DFT results

According to PBEsol, BaN2 (barium nitride) [C2/c] has a unit-cell volume of 213.0 Å³ and a number of formula units Z of 4.
At the r²SCAN level, SrCaReC2 (strontium calcium rhenium carbide) [Pnma] shows a unit-cell volume of 396.8 Å³ and a number of formula units Z of 4.
At the PBEsol level, In6As2PSb3 [C2/m] shows a unit-cell volume of 589.9 Å³, a number of formula units Z of 2 and a volume per atom of 24.58 Å³.
According to PBE+U, FeRuBr6 [C2/m] has a unit-cell volume of 571.7 Å³ and a number of formula units Z of 2.
According to PBEsol, SnPb3Ge8 (tin lead germanide) [Cm] has a unit-cell volume of 666.3 Å³ and a number of atoms in the cell of 24.
At the r²SCAN level, KOsF6 (potassium osmium fluoride) [R-3] shows a unit-cell volume (hexagonal axes, 24 atoms) of 346.9 Å³.
At the OFR2 level, Mn2Cu3Ge (manganese copper germanide) [P63/mmc] (remark: not the ground state) shows a unit-cell volume (12 atoms) of 156.7 Å³.
At the PBE level, intermetallic Sr2Pt5Cd5 [P-6m2] shows a unit-cell volume (Z = 1) of 260.9 Å³.
At the r²SCAN level, BaAg2GeS4 [I-42m] shows a unit-cell volume of 379.4 Å³ and a number of formula units Z of 2.
According to PBEsol, Hf3Co6Al2In [Immm] has a unit-cell volume of 328.9 Å³ and a number of atoms in the cell of 24.
According to r²SCAN, intermetallic MgPd6In [Fm-3m] has a unit-cell volume (32 atoms) of 499.5 Å³ and a volume per atom of 15.61 Å³.
According to r²SCAN, intermetallic TiNbCo2Cu [Pmc21] has a unit-cell volume (Z = 2) of 134.3 Å³ and a volume per atom of 13.43 Å³.
According to r²SCAN, Sc2TaNbO8 [P2] has a unit-cell volume of 139.7 Å³ and a number of formula units Z of 1.
According to optB88-vdW, cubic perovskite CsSnCl3 has a unit-cell volume (5 atoms) of 172.0 Å³.
At the PBEsol level, KBi2 [Fd-3m] shows a unit-cell volume of 832.3 Å³ and a number of formula units Z of 8.
According to PBE, LuFe2GeC [Cmcm] has a unit-cell volume of 268.4 Å³, a number of formula units Z of 4 and a volume per atom of 13.42 Å³.
At the r²SCAN level, K2PbF4 (potassium lead fluoride) [P21/c] shows a unit-cell volume (Z = 4) of 548.2 Å³ and a volume per atom of 19.58 Å³.
According to r2SCAN+U, Sc3WO7 (scandium tungsten oxide) [C2221] has a unit-cell volume of 502.9 Å³, a number of atoms in the cell of 44 and a volume per atom of 11.43 Å³.
According to MACE-MPA-0 (machine-learned potential), intermetallic Sc2PdAu [P4/mmm] has a unit-cell volume (4 atoms) of 75.91 Å³.
At the r²SCAN level, Cd2HgS2Te [I-4m2] shows a unit-cell volume (12 atoms) of 343.6 Å³.
According to PET-OMat-S (machine-learned potential), Co3Pt [I4/mmm] has a unit-cell volume of 184.7 Å³, a number of formula units Z of 4 and a volume per atom of 11.54 Å³.
According to r²SCAN, SiO2 [P6222] has a unit-cell volume (9 atoms) of 123.0 Å³.
According to r²SCAN, intermetallic Cu17Au5Bi2 [I4/mmm] has a unit-cell volume (Z = 2) of 709.9 Å³ and a volume per atom of 14.79 Å³.
According to SOGGA, Sr2LaFe3O9 (strontium lanthanum iron oxide) [P-3m1] has a unit-cell volume (15 atoms) of 163.3 Å³.
According to r²SCAN, intermetallic SrAg8Al4 [I4/mmm] has a unit-cell volume (26 atoms) of 493.7 Å³.
According to PBE+D3(BJ), Fe4SeTe3 [P4mm] has a unit-cell volume (8 atoms) of 156.6 Å³.
According to BLYP, Si2SnGe [P-4m2] has a unit-cell volume of 106.8 Å³, a number of formula units Z of 1 and a volume per atom of 26.69 Å³.
According to r²SCAN, Ag2HgSiSeS3 [Pc] has a unit-cell volume (Z = 2) of 370.7 Å³.
According to r2SCAN+rVV10, CdZn4Cl10 (cadmium zinc chloride) [C2/m] has a unit-cell volume (30 atoms) of 709.8 Å³ and a volume per atom of 23.66 Å³.
According to PBEsol, Hf2ZrTaW4Si4 [Amm2] has a unit-cell volume of 376.6 Å³ and a number of atoms in the cell of 24.
At the revPBE level, Cs2VPbI6 (cesium vanadium lead iodide) [Fm-3m] shows a unit-cell volume (Z = 4) of 1835 Å³.
At the PBEsol level, RbK5O3 (rubidium potassium oxide) [P4/nmm] shows a unit-cell volume of 386.1 Å³, a number of atoms in the cell of 18 and a volume per atom of 21.45 Å³.